Calculated properties

When BaIrGe (space group P4/nmm, tetragonal) is calculated with hybrid DFT (HSE06), the volume of the unit cell (Z = 2) is 174.5 Å³ and the volume per atom is 29.08 Å³.
We ran r²SCAN+U on Cu3O2 (space group Cmmm) and found that its volume of the unit cell is 155.9 Å³, its number of atoms in the cell is 10 and its volume per atom is 15.59 Å³.
When Hf10C9 (space group C2/c) is calculated with DFT (r2SCAN), the volume of the conventional unit cell is 1001 Å³, the number of atoms in the cell is 76 and the volume per atom is 13.17 Å³.
When NaAgBr2 (space group P4/mmm) is calculated with DFT (r2SCAN), the cell volume V is 100.0 Å³ and the number of formula units Z is 1.
When SrSe2 (space group C2/c) is calculated with PET-OMat-S (machine-learned potential), the unit-cell volume is 361.8 Å³, the number of formula units Z is 4 and the volume per atom is 30.15 Å³.
When MnFeCo (space group Fmm2) is calculated with DFT (PBEsol), the unit cell volume (12 atoms) is 128.8 Å³.
We ran r²SCAN+U on Tl2MnCl6 (space group I-4, tetragonal) and found that its cell volume (Z = 2) is 507.8 Å³ and its volume per atom is 28.21 Å³.
We ran TPSS on SrAgTeCl (space group P4/nmm, tetragonal) and found that its volume of the conventional unit cell (8 atoms) is 214.2 Å³.
We ran hybrid DFT (HSE06) on AlN (space group F-43m) and found that its volume of the conventional unit cell is 83.20 Å³ and its number of formula units Z is 4.
When LiMg6ScGa8Al8O32 (space group P1) is calculated with DFT (r2SCAN), the unit cell volume (Z = 1) is 542.1 Å³.
When Au2CdSiTe4 (space group I-42m, tetragonal) is calculated with sX-LDA, the unit cell volume (Z = 2) is 479.3 Å³.
When Cd5S3Se2 (space group R3m) is calculated with DFT (PBEsol), the volume of the conventional unit cell (hexagonal axes, 30 atoms) is 784.4 Å³.
When Tl23Ga(P2O7)6 (space group P31m, trigonal) is calculated with DFT (r2SCAN), the conventional cell volume (Z = 1) is 1303 Å³ and the volume per atom is 16.70 Å³.
When TiNi2Si2 (space group Fmmm) is calculated with DFT (r2SCAN), the unit cell volume is 254.5 Å³, the number of formula units Z is 4 and the volume per atom is 12.73 Å³.
When CaCuP (space group P63/mmc, hexagonal) is calculated with SevenNet-l3i5 (machine-learned potential), the conventional cell volume (6 atoms) is 111.5 Å³.
When Pd3Cu2Au3 (space group Amm2, orthorhombic) is calculated with EAM (force field), the unit cell volume is 239.0 Å³ and the number of atoms in the cell is 16.
When ordered Sc0.2In0.6Al0.2N (space group R3m, rhombohedral) is calculated with r²SCAN+D3(BJ), the unit-cell volume (hexagonal axes) is 425.7 Å³ and the number of atoms in the cell is 30.
We ran DFT (PBEsol) on GaAlAs2 (space group P3m1) and found that its cell volume V (4 atoms) is 91.29 Å³.
We ran PET-OMat-S (machine-learned potential) on ilmenite-type MnSnO3 (space group R-3) and found that its volume of the unit cell (hexagonal axes, 30 atoms) is 377.9 Å³.
When Sc3Hf2ZrN6 (space group C2/m) is calculated with DFT (r2SCAN), the volume of the conventional unit cell (Z = 2) is 277.2 Å³ and the volume per atom is 11.55 Å³.
We ran PBE+U on Gd2LaAu4Al4 (space group Immm) and found that its volume of the unit cell is 487.3 Å³ and its number of atoms in the cell is 22.
When LuAgSe2 (space group P2/m, monoclinic) is calculated with DFT (PBEsol), the volume of the conventional unit cell is 194.7 Å³, the number of atoms in the cell is 8 and the volume per atom is 24.34 Å³.
We ran r²SCAN+SOC on Nb2TaC3 (space group Immm) and found that its unit cell volume is 134.4 Å³ and its number of formula units Z is 2.
When PdPtSn4 (space group P4/mmm, tetragonal) is calculated with mBEEF, the unit cell volume (Z = 1) is 133.6 Å³.
We ran DFT (r2SCAN) on Ca2Cu3GaGe4 (space group P-4m2, tetragonal) and found that its conventional cell volume is 176.6 Å³ and its number of atoms in the cell is 10.
We ran PET-MAD-S 1.6 (machine-learned potential) on beryllium oxide (space group P42/mnm, tetragonal) and found that its unit cell volume is 56.75 Å³ and its number of atoms in the cell is 8.
We ran MACE-MPA-0 (machine-learned potential) on Y2PdPtAs2 (space group Pmc21) and found that its unit cell volume is 243.9 Å³, its number of atoms in the cell is 12 and its volume per atom is 20.32 Å³.
We ran DFT (r2SCAN) on ordered Mg0.2Hg0.4Zn0.4Te (space group Imm2, orthorhombic) and found that its unit cell volume is 645.6 Å³ and its number of atoms in the cell is 20.
We ran hybrid DFT (HSE06) on ordered Zn0.75Hg0.25Se0.5S0.25Te0.25 (space group Pm, monoclinic) and found that its conventional cell volume is 201.6 Å³ and its number of atoms in the cell is 8.
When Rb2GdScO4 (space group P2/c) is calculated with hybrid DFT (HSE06), the unit-cell volume is 258.7 Å³, the number of formula units Z is 2 and the volume per atom is 16.17 Å³.
We ran DFT (PBEsol) on Sb2AlNP2 (space group P3m1, trigonal) and found that its unit-cell volume is 125.5 Å³ and its number of atoms in the cell is 6.
We ran rev-vdW-DF2 on calcium zinc oxysulfide (space group P63mc, hexagonal) and found that its unit cell volume is 138.2 Å³, its number of formula units Z is 2 and its volume per atom is 17.27 Å³.